sodium yttrium fluoride (NaY$_3$F$_{10}$) (Fm$\bar{3}$m) | r2SCAN | formation energy: -4.24 eV per atom